formula; space group; theory; calculated E_g [eV]
Ni1 Pt3; #166; r2SCAN; 0.00